Calculated properties

Q: What does DFT-r2SCAN give for tetragonal Al3 Fe4 in I4/mmm, No. 139?
A: The largest sphere-integrated spin magnetic moment is 2.69 μ_B.

Q: What does DFT-r2SCAN give for monoclinic Co2 Li1 N3 Sr2 in C2/c, No. 15?
A: The largest sphere-integrated spin magnetic moment is 1.50 μ_B and the energy of the lowest competing magnetic order relative to the lowest altermagnetic order is -103 meV per magnetic atom.

Task: estimate the DFT-r2SCAN result for ScTi2ZnN in P4/mmm.
Answer: largest sphere-integrated spin magnetic moment 0.22 μ_B

Task: estimate the DFT-r2SCAN result for orthorhombic Ca1 Mn1 O1 S1 in Pnma, No. 62.
Answer: largest sphere-integrated spin magnetic moment 3.73 μ_B and energy of the lowest competing magnetic order relative to the lowest altermagnetic order -57 meV per magnetic atom

Task: estimate the DFT-r2SCAN result for CoTe in P63/mmc.
Answer: largest sphere-integrated spin magnetic moment 1.53 μ_B and energy of the lowest competing magnetic order relative to the lowest altermagnetic order -170 meV per magnetic atom

Task: estimate the DFT-r2SCAN result for monoclinic Ba5 Si1 in C2/m, No. 12.
Answer: largest sphere-integrated spin magnetic moment 0.13 μ_B

Task: estimate the DFT-r2SCAN result for orthorhombic Ag1 Mn1 S4 Sn1 in Imma, No. 74.
Answer: largest sphere-integrated spin magnetic moment 3.72 μ_B, avg. spin splitting (VBM − 1 eV to VBM) 0.037 eV, average spin splitting in the lowest 1 eV of unoccupied states 0.043 eV and energy of the lowest competing magnetic order relative to the lowest altermagnetic order 12 meV per magnetic atom

Task: estimate the r²SCAN+rVV10 result for rhombohedral Ag2 Cl6 Os1 in R-3, No. 148.
Answer: largest sphere-integrated spin magnetic moment 1.11 μ_B

Q: What does r²SCAN+rVV10 give for tetragonal Cd4 Co1 Po5 in I-4, No. 82?
A: The largest sphere-integrated spin magnetic moment is 2.31 μ_B.

Task: estimate the DFT-r2SCAN result for Ta4Nb3Co6 in R-3m.
Answer: largest sphere-integrated spin magnetic moment 1.06 μ_B

Q: What does DFT-r2SCAN give for tetragonal Mg2 Pt9 Ru1 in P4/mmm, No. 123?
A: The largest sphere-integrated spin magnetic moment is 2.00 μ_B.

Q: What does DFT-r2SCAN give for Ba4LaIr3O12 in C2/m?
A: The largest sphere-integrated spin magnetic moment is 0.45 μ_B.

Task: estimate the DFT-r2SCAN result for monoclinic Cr1 Na1 S4 Ti1 in Cm, No. 8.
Answer: largest sphere-integrated spin magnetic moment 2.69 μ_B

Task: estimate the r²SCAN+U+rVV10 result for cubic Ca1 Cl6 Mn1 Rb2 in Fm-3m, No. 225.
Answer: largest sphere-integrated spin magnetic moment 4.47 μ_B

Q: What does r²SCAN+U give for trigonal Ba3 Nb2 O9 Ti1 in P-3m1, No. 164?
A: The largest sphere-integrated spin magnetic moment is 0.27 μ_B.

Task: estimate the r²SCAN+U+rVV10 result for monoclinic Cl6 Co2 Cu1 Na1 in C2/c, No. 15.
Answer: largest sphere-integrated spin magnetic moment 2.57 μ_B and energy of the lowest competing magnetic order relative to the lowest altermagnetic order -0.6 meV per magnetic atom